First-principles data

| Crystal | Space group | System | Method | Remark | Result |
|---|---|---|---|---|---|
| BaSb2B2O7 | R32, rhombohedral | n-type carriers | HSE06+SOC | - | 900 K Seebeck coefficient when doped to 1e+18 carriers per cubic centimeter -684 μV K⁻¹; 900 K Seebeck coefficient when doped to 1e+19 carriers per cubic centimeter -486 μV K⁻¹; 900 K Seebeck coefficient when doped to 1e+20 carriers per cubic centimeter -288 μV K⁻¹; 900 K Seebeck coefficient when doped to 1e+21 carriers per cubic centimeter -100 μV K⁻¹ |
| Bi2Ge2S5 | P-3m1, trigonal | valence-band holes | HSE06+SOC | - | 900 K Seebeck coefficient when doped to 1e+18 carriers per cubic centimeter 120 μV K⁻¹; 900 K Seebeck coefficient when doped to 1e+19 carriers per cubic centimeter 429 μV K⁻¹; 900 K Seebeck coefficient when doped to 1e+20 carriers per cubic centimeter 316 μV K⁻¹; 900 K Seebeck coefficient when doped to 1e+21 carriers per cubic centimeter 131 μV K⁻¹ |
| SrBe3O4 | P-62c | electrons | HSE06+SOC | - | 900 K Seebeck coefficient when doped to 1e+18 carriers per cubic centimeter -546 μV K⁻¹; 900 K Seebeck coefficient when doped to 1e+19 carriers per cubic centimeter -350 μV K⁻¹; 900 K Seebeck coefficient when doped to 1e+20 carriers per cubic centimeter -166 μV K⁻¹ |
| orthorhombic cesium aluminum hydride | - | n-type carriers | r2SCAN+SOC | - | 900 K Seebeck coefficient when doped to 1e+18 carriers per cubic centimeter -762 μV K⁻¹; 900 K Seebeck coefficient when doped to 1e+19 carriers per cubic centimeter -563 μV K⁻¹; 900 K Seebeck coefficient when doped to 1e+20 carriers per cubic centimeter -365 μV K⁻¹; 900 K Seebeck coefficient when doped to 1e+21 carriers per cubic centimeter -168 μV K⁻¹ |
| Mg6CdZnO8 | P4/mmm | holes | r2SCAN+SOC | - | 900 K Seebeck coefficient when doped to 1e+18 carriers per cubic centimeter 610 μV K⁻¹; 900 K Seebeck coefficient when doped to 1e+19 carriers per cubic centimeter 411 μV K⁻¹; 900 K Seebeck coefficient when doped to 1e+20 carriers per cubic centimeter 213 μV K⁻¹; 900 K Seebeck coefficient when doped to 1e+21 carriers per cubic centimeter 43 μV K⁻¹ |
| LiCaGaN2 | P2_1/c, monoclinic | n-type carriers | r2SCAN+SOC | - | 900 K Seebeck coefficient when doped to 1e+18 carriers per cubic centimeter -558 μV K⁻¹; 900 K Seebeck coefficient when doped to 1e+19 carriers per cubic centimeter -367 μV K⁻¹; 900 K Seebeck coefficient when doped to 1e+20 carriers per cubic centimeter -217 μV K⁻¹; 900 K Seebeck coefficient when doped to 1e+21 carriers per cubic centimeter -121 μV K⁻¹ |
| TaPtTe5 | Cmcm, orthorhombic | n-type carriers | r2SCAN+SOC | The undoped crystal's own electrons and holes change the coefficient by 10 μV/K or more up to 10²⁰ per cm³ at 300 K, up to 10²⁰ at 600 K and up to 10²¹ at 900 K, and the second set's often at heavier doping and lower temperature too. Those values, of which some even have their sign reversed, hang on the overlap, and on giving electrons and holes the same relaxation time. r2SCAN can close a real gap | 900 K Seebeck coefficient when doped to 1e+18 carriers per cubic centimeter 9 μV K⁻¹; 900 K Seebeck coefficient when doped to 1e+19 carriers per cubic centimeter 9 μV K⁻¹; 900 K Seebeck coefficient when doped to 1e+20 carriers per cubic centimeter 10 μV K⁻¹; 900 K Seebeck coefficient when doped to 1e+21 carriers per cubic centimeter 16 μV K⁻¹ |
| Ag2CdGeS4 | Pna2_1, orthorhombic | n-type carriers | r2SCAN+SOC | - | 900 K Seebeck coefficient when doped to 1e+18 carriers per cubic centimeter -420 μV K⁻¹; 900 K Seebeck coefficient when doped to 1e+19 carriers per cubic centimeter -230 μV K⁻¹; 900 K Seebeck coefficient when doped to 1e+20 carriers per cubic centimeter -85 μV K⁻¹ |
| Ag5(AsO4)F2 | Amm2, orthorhombic | n-type carriers | r2SCAN+SOC | The undoped crystal's own electrons and holes change the coefficient by 10 μV/K or more up to 10¹⁹ per cm³ at 300 K, up to 10¹⁹ at 600 K and up to 10²⁰ at 900 K, and the second set's often at heavier doping and lower temperature too. Those values hang on the gap, and on giving electrons and holes the same relaxation time. r2SCAN usually makes a gap too narrow. HSE06 gives these bands a gap of 1.15 eV | 900 K Seebeck coefficient when doped to 1e+18 carriers per cubic centimeter -74 μV K⁻¹; 900 K Seebeck coefficient when doped to 1e+19 carriers per cubic centimeter -78 μV K⁻¹; 900 K Seebeck coefficient when doped to 1e+20 carriers per cubic centimeter -97 μV K⁻¹ |
| Ag2BiScS4 | P2/m, monoclinic | valence-band holes | r2SCAN+SOC | The undoped crystal's own electrons and holes change the coefficient by 10 μV/K or more up to 10¹⁸ per cm³ at 900 K, and the second set's often at heavier doping and lower temperature too. Those values hang on the gap, and on giving electrons and holes the same relaxation time. r2SCAN usually makes a gap too narrow. HSE06 gives these bands a gap of 1.15 eV | 900 K Seebeck coefficient when doped to 1e+18 carriers per cubic centimeter 507 μV K⁻¹; 900 K Seebeck coefficient when doped to 1e+19 carriers per cubic centimeter 449 μV K⁻¹; 900 K Seebeck coefficient when doped to 1e+20 carriers per cubic centimeter 272 μV K⁻¹; 900 K Seebeck coefficient when doped to 1e+21 carriers per cubic centimeter 114 μV K⁻¹ |
| lithium hexafluorozirconate | C2/c, monoclinic | n-type carriers | HSE06+SOC | The electrons are so heavy that they may hop rather than move in bands, which the calculation assumes | 900 K Seebeck coefficient when doped to 1e+18 carriers per cubic centimeter -829 μV K⁻¹; 900 K Seebeck coefficient when doped to 1e+19 carriers per cubic centimeter -631 μV K⁻¹; 900 K Seebeck coefficient when doped to 1e+20 carriers per cubic centimeter -432 μV K⁻¹; 900 K Seebeck coefficient when doped to 1e+21 carriers per cubic centimeter -230 μV K⁻¹ |
| X2-scandium oxyorthosilicate | - | valence-band holes | r2SCAN+SOC | - | 900 K Seebeck coefficient when doped to 1e+18 carriers per cubic centimeter 813 μV K⁻¹; 900 K Seebeck coefficient when doped to 1e+19 carriers per cubic centimeter 615 μV K⁻¹; 900 K Seebeck coefficient when doped to 1e+20 carriers per cubic centimeter 416 μV K⁻¹; 900 K Seebeck coefficient when doped to 1e+21 carriers per cubic centimeter 218 μV K⁻¹ |
| CH4N3Rb | Pnma | holes | r2SCAN+SOC | - | 900 K Seebeck coefficient when doped to 1e+18 carriers per cubic centimeter 755 μV K⁻¹; 900 K Seebeck coefficient when doped to 1e+19 carriers per cubic centimeter 556 μV K⁻¹; 900 K Seebeck coefficient when doped to 1e+20 carriers per cubic centimeter 359 μV K⁻¹; 900 K Seebeck coefficient when doped to 1e+21 carriers per cubic centimeter 165 μV K⁻¹ |
| ZnCl2 | P42/nmc | electrons | HSE06+SOC | - | 900 K Seebeck coefficient when doped to 1e+18 carriers per cubic centimeter -513 μV K⁻¹; 900 K Seebeck coefficient when doped to 1e+19 carriers per cubic centimeter -317 μV K⁻¹; 900 K Seebeck coefficient when doped to 1e+20 carriers per cubic centimeter -140 μV K⁻¹ |
| AgZnAlF6 | P-31c, trigonal | n-type carriers | HSE06+SOC | - | 900 K Seebeck coefficient when doped to 1e+18 carriers per cubic centimeter -558 μV K⁻¹; 900 K Seebeck coefficient when doped to 1e+19 carriers per cubic centimeter -362 μV K⁻¹; 900 K Seebeck coefficient when doped to 1e+20 carriers per cubic centimeter -178 μV K⁻¹ |
| Zr(PO4)F | C2/c | electrons | r2SCAN+SOC | - | 900 K Seebeck coefficient when doped to 1e+18 carriers per cubic centimeter -784 μV K⁻¹; 900 K Seebeck coefficient when doped to 1e+19 carriers per cubic centimeter -585 μV K⁻¹; 900 K Seebeck coefficient when doped to 1e+20 carriers per cubic centimeter -387 μV K⁻¹; 900 K Seebeck coefficient when doped to 1e+21 carriers per cubic centimeter -192 μV K⁻¹ |
| sodium selenate | Fddd, orthorhombic | valence-band holes | HSE06+SOC | The holes are so heavy that they may hop rather than move in bands, which the calculation assumes | 900 K Seebeck coefficient when doped to 1e+18 carriers per cubic centimeter 847 μV K⁻¹; 900 K Seebeck coefficient when doped to 1e+19 carriers per cubic centimeter 648 μV K⁻¹; 900 K Seebeck coefficient when doped to 1e+20 carriers per cubic centimeter 450 μV K⁻¹; 900 K Seebeck coefficient when doped to 1e+21 carriers per cubic centimeter 251 μV K⁻¹ |
| potassium zinc phosphate | Pna2_1, orthorhombic | valence-band holes | r2SCAN+SOC | The holes are so heavy that they may hop rather than move in bands, which the calculation assumes | 900 K Seebeck coefficient when doped to 1e+18 carriers per cubic centimeter 885 μV K⁻¹; 900 K Seebeck coefficient when doped to 1e+19 carriers per cubic centimeter 687 μV K⁻¹; 900 K Seebeck coefficient when doped to 1e+20 carriers per cubic centimeter 489 μV K⁻¹; 900 K Seebeck coefficient when doped to 1e+21 carriers per cubic centimeter 290 μV K⁻¹ |
| Ruddlesden-Popper strontium orthotitanate | - | valence-band holes | r2SCAN+SOC | - | 900 K Seebeck coefficient when doped to 1e+18 carriers per cubic centimeter 853 μV K⁻¹; 900 K Seebeck coefficient when doped to 1e+19 carriers per cubic centimeter 655 μV K⁻¹; 900 K Seebeck coefficient when doped to 1e+20 carriers per cubic centimeter 457 μV K⁻¹; 900 K Seebeck coefficient when doped to 1e+21 carriers per cubic centimeter 265 μV K⁻¹ |
| aluminum niobate | C2/m, monoclinic | valence-band holes | HSE06+SOC | The holes are so heavy that they may hop rather than move in bands, which the calculation assumes | 900 K Seebeck coefficient when doped to 1e+18 carriers per cubic centimeter 790 μV K⁻¹; 900 K Seebeck coefficient when doped to 1e+19 carriers per cubic centimeter 592 μV K⁻¹; 900 K Seebeck coefficient when doped to 1e+20 carriers per cubic centimeter 393 μV K⁻¹; 900 K Seebeck coefficient when doped to 1e+21 carriers per cubic centimeter 192 μV K⁻¹ |
| RbPt2Se3 | R-3m, rhombohedral | valence-band holes | HSE06+SOC | - | 900 K Seebeck coefficient when doped to 1e+18 carriers per cubic centimeter 755 μV K⁻¹; 900 K Seebeck coefficient when doped to 1e+19 carriers per cubic centimeter 559 μV K⁻¹; 900 K Seebeck coefficient when doped to 1e+20 carriers per cubic centimeter 362 μV K⁻¹; 900 K Seebeck coefficient when doped to 1e+21 carriers per cubic centimeter 176 μV K⁻¹ |
| CdZnTe2 | R3m, rhombohedral | valence-band holes | r2SCAN+SOC | - | 900 K Seebeck coefficient when doped to 1e+18 carriers per cubic centimeter 602 μV K⁻¹; 900 K Seebeck coefficient when doped to 1e+19 carriers per cubic centimeter 412 μV K⁻¹; 900 K Seebeck coefficient when doped to 1e+20 carriers per cubic centimeter 229 μV K⁻¹; 900 K Seebeck coefficient when doped to 1e+21 carriers per cubic centimeter 86 μV K⁻¹ |
| CaVF7 | P2_1/m, monoclinic | valence-band holes | HSE06+SOC | The holes are so heavy that they may hop rather than move in bands, which the calculation assumes | 900 K Seebeck coefficient when doped to 1e+18 carriers per cubic centimeter 883 μV K⁻¹; 900 K Seebeck coefficient when doped to 1e+19 carriers per cubic centimeter 684 μV K⁻¹; 900 K Seebeck coefficient when doped to 1e+20 carriers per cubic centimeter 486 μV K⁻¹; 900 K Seebeck coefficient when doped to 1e+21 carriers per cubic centimeter 288 μV K⁻¹ |
| perovskite sodium magnesium fluoride | Pnma, orthorhombic | n-type carriers | r2SCAN+SOC | - | 900 K Seebeck coefficient when doped to 1e+18 carriers per cubic centimeter -559 μV K⁻¹; 900 K Seebeck coefficient when doped to 1e+19 carriers per cubic centimeter -362 μV K⁻¹; 900 K Seebeck coefficient when doped to 1e+20 carriers per cubic centimeter -176 μV K⁻¹ |